DFT results

Calculations on CoAsP in P21/c with DFT-HSE06 yield a theoretical Eg of 0.7 eV.
Calculations on NaAg2ScCl6 in R3 with DFT-r2SCAN yield a theoretical Eg of 3.1 eV.